Computed values

Ba3Bi2 (space group R-3c) | PBEsol | lowest optical phonon at the zone centre (negative if imaginary): 38.74 cm⁻¹
TaNbC2 (space group P-1), neutral Ta vacancy (site 2 of 2), 32-atom cell, from the pure elements | TM (remark: doubtful: it includes the strain energy of another functional's geometry) | formation energy: 5.10 eV
Au6AlBi (space group P4/mmm) | r2SCAN | states at the Fermi level per eV per atom of its element (Au 5d): 0.10 | states at the Fermi level per eV per atom of its element (Al 3p): 0.46 | states at the Fermi level per eV per atom of its element (Bi 6s): 0.010 | states at the Fermi level per eV per atom of its element (Bi 6p): 0.76
LiYbS2 (space group R-3m) | r2SCAN (remark: 4f levels left out) | hole mass (harmonic mean over directions): 0.859 m_e
PbHfO3–SrSnO3 heterointerface, pseudomorphic on SrSnO3(001) | a dielectric-dependent hybrid + spin-orbit coupling | hole barrier from the first layer into the second: 1.436 eV | calculated first layer's gap: 3.458 eV | calculated second layer's gap: 4.281 eV
(010) Pb3TeO4I2 surface (space group No. 38), film thickness 5.7 Å | HSE06 | surface electron affinity: 4.00 eV
Cu2SnTe3 (space group No. 44) | PBEsol | volume: 28.0 Å³ per atom
AlInO2 (space group I4mm) | LDA | calculated band gap: 2.40 eV
In2BAl2N5 (space group No. 119) | r2SCAN (remark: doubtful) | hole mass (harmonic mean over directions): 0.504 m_e
NbNiAs2 (space group Pnma) | r2SCAN | mean Bader basin volume (Nb): 13.7 Å³ | mean Bader basin volume (Ni): 11.6 Å³ | mean Bader basin volume (As): 18.2 Å³
ZnSe(100) grown on ZnP2(001) | r²SCAN+rVV10 | work of separation: 0.477 J/m² | shortest distance across: 2.32 Å | interface dipole: 0.346 eV
Y2Pt3AuSi4 (space group P-4m2) | r2SCAN | elastic constant (C11): 239 GPa | elastic constant (C12): 95.7 GPa | elastic constant (C13): 133 GPa | elastic constant (C33): 240 GPa | elastic constant (C44): 64.1 GPa | elastic constant (C66): 36.1 GPa
chalcopyrite CdGeAs2 (space group No. 122), As-on-Cd antisite defect, in the growth environment that most promotes this defect | r²SCAN+rVV10 with HSE06 band edges | formation energy with Fermi level at valence band top (charge +3): 2.01 eV | formation energy with Fermi level at valence band top (charge +2): 1.45 eV | formation energy with Fermi level at valence band top (charge +1): 1.17 eV | formation energy with Fermi level at valence band top (charge 0): 1.69 eV | formation energy with Fermi level at valence band top (charge -1): 2.56 eV
Zn4V2O9 (space group P21), Mo on V's site, site 2a at 0.04 0.7 0.56 | r²SCAN with HSE06 band edges (remark: further charges may be stable) | zero phonon line (hole capture at charge 0): 3.09 eV | relaxation energy (hole capture at charge 0): 0.76 eV | mean phonon energy (hole capture at charge 0): 86 meV | lower bound on the Huang Rhys factor (hole capture at charge 0): 8.9 | classical barrier to nonradiative capture (hole capture at charge 0): 1.78 eV | emission peak if radiative (hole capture at charge 0): 2.33 eV
CsNa2BiBr6 (space group No. 146), +2.4% (0001) biaxial strain, out-of-plane dimension fixed | HSE06 | calculated smallest direct gap: 4.545 eV
Fe3Al2Si4 (space group No. 63) | B3LYP | magnetic moment: 0.00 μB per atom
Mn5Ga2Si (space group No. 139) | r2SCAN (remark: the magnetic order is undecided) | magnetic moment: 0.84 μB per atom
Sn3GeO8 (space group Immm), at 600 K | r2SCAN | lattice thermal conductivity (a): 16 W/(m K) | lattice thermal conductivity (b): 10 W/(m K) | lattice thermal conductivity (c): 10 W/(m K)
Sc5Co2Bi (space group I4/mcm) | r2SCAN | field gradient Vzz (Co): 4.58 ×10²¹ V/m² | field gradient's asymmetry (Co): 0.06 | quadrupole coupling size (Co): 46.5 MHz | highest NQR line (Co): 9.96 MHz | field gradient Vzz (Bi): 14.3 ×10²¹ V/m² | field gradient's asymmetry (Bi): 0.50
Na2Li(NH2)3 (space group No. 84), Mg-on-Na substitution, Wyckoff 2f, x = 0.5, y = 0.5, z = 0.25, chemical potentials from the competing phases the host would decompose into | r²SCAN with HSE06 band edges | formation energy with Fermi level at valence band top (charge +1): -2.68 eV | formation energy with Fermi level at valence band top (charge 0): 1.28 eV
Cs2NaAsBr6 (space group No. 225) | PBEsol | lowest optical phonon at the zone centre (negative if imaginary): 10.43 cm⁻¹
SrIrAl (space group No. 57) | r2SCAN | mean Bader charge (Sr): 1.29 e | mean Bader charge (Ir): -2.90 e | mean Bader charge (Al): 1.61 e
Y3ScO6 (space group No. 206), F-on-O substitution, in the growth environment that most promotes this defect | r²SCAN with HSE06 band edges | formation energy with Fermi level at valence band top (charge +1): -4.27 eV
KAgCoBr4 (space group No. 82) | HSE06 | sizes of the largest moments within atomic spheres (Co): 2.64 μB